DFT results

[r2SCAN] CsCuF6 (cesium copper fluoride) in R-3m: mean electron mass = 6.60 electron masses
[r2SCAN+rVV10] ScIn4Cl7 (scandium indium chloride) in C2/m: electrons per atom (filled shells, Sc 3d) = 1.5, electrons per atom (filled shells, In 5s) = 1.8, band centre from the valence band top (filled shells, In 5s) = -2.65 eV, electrons per atom (filled shells, In 5p) = 0.8, electrons per atom (filled shells, Cl 3p) = 5.4, band centre from the valence band top (filled shells, Cl 3p) = -3.49 eV
[r2SCAN] Zr2Ti2N3 in C2/m: energy of formation = -1.77 eV per atom
[r2SCAN] chalcopyrite GaAlAs2: shear modulus = 46.2 GPa, Young's modulus = 115 GPa, Poisson ratio = 0.24, density = 4.48 g/cm³, hydrostatic bulk modulus = 74.2 GPa, universal anisotropy index = 0.47